When MgNiAu2O6 (C2/c, #15) is calculated with r2SCAN+U, the orbital-resolved DOS at EF for Ni 3d (eV⁻¹ per Ni atom) is 0.21, the orbital-resolved DOS at EF for Au 5d (eV⁻¹ per Au atom) is 0.30 and the orbital-resolved DOS at EF for O 2p (eV⁻¹ per O atom) is 0.40.
We ran r2SCAN on AlHSe (Pnnm) and found that its bandgap (r2SCAN, SOC not included) is 3.59 eV.
When Mg4RhPd2Ag (R-3m) (+3% biaxial strain in the (11-20) plane) is calculated with r2SCAN, the computed energy gap is 0.00 eV.
When Al on the Hf site (Al_Hf) in HfGe2O6 (C2/c, #15) is calculated with HSE06, the E(0/+) - E_VBM is 1.24 eV, the E_CBM - E(0/+) is 4.72 eV, the E(-/0) - E_VBM is 1.43 eV and the E_CBM - E(-/0) is 4.53 eV.
When V3Pd (Cmmm, #65) is calculated with r2SCAN, the orbital-resolved DOS at EF for V 3d (eV⁻¹ per V atom) is 0.89 and the orbital-resolved DOS at EF for Pd 4d (eV⁻¹ per Pd atom) is 0.29.
When δ-U2Ti is calculated with r2SCAN, the elastic stiffness constant C11 is 321 GPa, the elastic stiffness constant C12 is 77.0 GPa, the elastic stiffness constant C13 is 29.3 GPa, the elastic stiffness constant C33 is 327 GPa and the elastic stiffness constant C44 is 147 GPa.
We ran r2SCAN on Ca4PtCu (C2/c, #15) and found that its Cu-site Vzz is 1.69 ×10²¹ V/m², its Cu-site field-gradient asymmetry parameter is 0.04, its magnitude of e²qQ/h at the Cu site is 8.98 MHz and its frequency of the uppermost Cu NQR line is 4.49 MHz.
When YMg3Sn6 (P21/m) is calculated with r2SCAN, the orbital-resolved DOS at EF for Y 4d (eV⁻¹ per Y atom) is 0.55, the orbital-resolved DOS at EF for Sn 5s (eV⁻¹ per Sn atom) is 0.060 and the orbital-resolved DOS at EF for Sn 5p (eV⁻¹ per Sn atom) is 0.36.
When HfFe6Ge6 (P6/mmm, #191) is calculated with r2SCAN, the vib. free energy (50 K) is 35 meV atom⁻¹, the vib. free energy (100 K) is 32 meV atom⁻¹, the vib. free energy (200 K) is 17 meV atom⁻¹, the vib. free energy (298 K) is -9 meV atom⁻¹, the vib. free energy (600 K) is -132 meV atom⁻¹ and the vib. free energy (1000 K) is -353 meV atom⁻¹.
When LaCuW2O8 (P-1, #2) (at T = 300 K) is calculated with r2SCAN, the phonon thermal conductivity in the a direction inside one 100 nm grain is 1.5 W/mK, the b-axis lattice thermal conductivity of a single 100 nm grain is 1.4 W/mK and the grain-interior phonon thermal conductivity parallel to c at 100 nm grain size is 1.2 W/mK.
When Cu3TiSe4 (P-43m) is calculated with r2SCAN, the imaginary part of the dielectric constant due to interband transitions at 0.5 eV is 8.7, the imaginary part of the dielectric constant due to interband transitions at 0.75 eV is 2.3, the imaginary part of the dielectric constant due to interband transitions at 1 eV is 3.9, the imaginary part of the dielectric constant due to interband transitions at 1.25 eV is 3.3, the imaginary part of the dielectric constant due to interband transitions at 1.5 eV is 0.62 and the imaginary part of the dielectric constant due to interband transitions at 2 eV is 0.92.
We ran PBEsol on Na2PbSe2 (P-3m1, #164) and found that its formation energy per atom is -0.81 eV per atom.